Within DFT-r2SCAN, hexagonal TcBaO3 (ISPIN = 1) is found to have a shear modulus of 65.3 GPa and a Young's modulus of 173 GPa.
GaAgPd2Sc4 in R-3m, No. 166 was studied in DFT-r2SCAN, where its shear modulus equals 37.6 GPa, its Young's modulus equals 101 GPa, its Poisson ratio equals 0.34, its density equals 6.35 g/cm³, its hydrostatic bulk modulus equals 104 GPa and its universal anisotropy index equals 0.44.
Pt2AgSe4 in P2/m, No. 10 was studied in r²SCAN+rVV10, where its shear modulus equals 25 GPa and its Young's modulus equals 68 GPa.
Sn6PdSr2 in Cmce, No. 64 was studied in DFT-PBEsol, where its shear modulus equals 27 GPa and its Young's modulus equals 69 GPa.
Within DFT-r2SCAN, GaCuSc in C2/m, No. 12 is found to have a shear modulus of 60.4 GPa, a Young's modulus of 152 GPa, a Poisson ratio of 0.26, a density of 6.01 g/cm³, a hydrostatic bulk modulus of 103 GPa and a universal anisotropy index of 0.23.
Within r²SCAN+rVV10, C16H24CoKO10 in R3, No. 146 is found to have a shear modulus of 3.6 GPa, a Young's modulus of 9.8 GPa, a Poisson ratio of 0.36, a density of 1.52 g/cm³, a hydrostatic bulk modulus of 11.5 GPa and a universal anisotropy index of 1.3.
Within DFT-r2SCAN, Ti2Pd2Cu2InAl in P-4m2 is found to have a shear modulus of 47.3 GPa, a Young's modulus of 129 GPa, a Poisson ratio of 0.36, a density of 8.01 g/cm³, a hydrostatic bulk modulus of 152 GPa and a universal anisotropy index of 3.9.
CaGa in Cmcm was studied in DFT-r2SCAN, where its shear modulus equals 27.4 GPa, its Young's modulus equals 66.5 GPa, its Poisson ratio equals 0.21, its density equals 3.54 g/cm³, its hydrostatic bulk modulus equals 35.6 GPa and its universal anisotropy index equals 1.8.
Pd6Sr2Ge in C2/m, No. 12 was studied in DFT-r2SCAN, where its shear modulus equals 35 GPa and its Young's modulus equals 94 GPa.
CrPd6Sn in P4/mmm was studied in DFT-r2SCAN, where its shear modulus equals 51.1 GPa, its Young's modulus equals 139 GPa, its Poisson ratio equals 0.36, its density equals 10.9 g/cm³, its hydrostatic bulk modulus equals 166 GPa and its universal anisotropy index equals 1.5.
CsCl-type AuTm was studied in DFT-r2SCAN, where its shear modulus equals 38.5 GPa, its Young's modulus equals 103 GPa, its Poisson ratio equals 0.34, its density equals 13.9 g/cm³, its hydrostatic bulk modulus equals 104 GPa and its universal anisotropy index equals 0.03.
Within DFT-r2SCAN, Al3Ni2Y2 in C2/m, No. 12 is found to have a shear modulus of 53.7 GPa, a Young's modulus of 136 GPa, a Poisson ratio of 0.27, a density of 4.97 g/cm³, a hydrostatic bulk modulus of 96.8 GPa and a universal anisotropy index of 0.73.
RhCo2Mo in Cmcm, No. 63 was studied in DFT-r2SCAN, where its shear modulus equals 120 GPa, its Young's modulus equals 309 GPa, its Poisson ratio equals 0.29, its density equals 10.5 g/cm³, its hydrostatic bulk modulus equals 245 GPa and its universal anisotropy index equals 0.19.
Gd2Mo3O12 in C2/c was studied in DFT-r2SCAN, where its shear modulus equals 29 GPa and its Young's modulus equals 78 GPa.
Y15LuO24 in C2, No. 5 was studied in DFT-r2SCAN, where its shear modulus equals 66.6 GPa, its Young's modulus equals 174 GPa, its Poisson ratio equals 0.31, its density equals 5.29 g/cm³, its hydrostatic bulk modulus equals 150 GPa and its universal anisotropy index equals 0.11.
Within DFT-r2SCAN, Ru2Sm3Ge4 in C2/m, No. 12 is found to have a shear modulus of 53 GPa and a Young's modulus of 136 GPa.
Al5Pd3Y2 in Ibam, No. 72 was studied in DFT-r2SCAN, where its shear modulus equals 42.4 GPa, its Young's modulus equals 113 GPa, its Poisson ratio equals 0.33, its density equals 5.70 g/cm³, its hydrostatic bulk modulus equals 108 GPa and its universal anisotropy index equals 0.17.
Within DFT-r2SCAN, In3IrCa2 in P63/mmc, No. 194 is found to have a shear modulus of 43.5 GPa, a Young's modulus of 109 GPa, a Poisson ratio of 0.25, a density of 7.40 g/cm³, a hydrostatic bulk modulus of 71.7 GPa and a universal anisotropy index of 0.22.
Within DFT-r2SCAN, RhCoHfMg in P4mm, No. 99 is found to have a shear modulus of 70.3 GPa, a Young's modulus of 177 GPa, a Poisson ratio of 0.26, a density of 9.78 g/cm³, a hydrostatic bulk modulus of 123 GPa and a universal anisotropy index of 0.17.
Co2Zr4N in Fd-3m, No. 227 was studied in DFT-r2SCAN, where its shear modulus equals 80 GPa and its Young's modulus equals 205 GPa.
Cu4CaAs2 in R-3m, No. 166 was studied in r²SCAN+rVV10, where its shear modulus equals 24 GPa and its Young's modulus equals 67 GPa.
Within DFT-r2SCAN, MgNb2O6 in Pbcn is found to have a shear modulus of 76 GPa and a Young's modulus of 195 GPa.
CaBiO3 in R3 was studied in DFT-r2SCAN, where its shear modulus equals 48.1 GPa, its Young's modulus equals 127 GPa, its Poisson ratio equals 0.32, its density equals 6.60 g/cm³, its hydrostatic bulk modulus equals 111 GPa and its universal anisotropy index equals 0.31.
PdTi2ZrO in I4/mcm, No. 140 was studied in DFT-r2SCAN, where its shear modulus equals 63.4 GPa, its Young's modulus equals 169 GPa, its Poisson ratio equals 0.34, its density equals 6.98 g/cm³, its hydrostatic bulk modulus equals 172 GPa and its universal anisotropy index equals 0.48.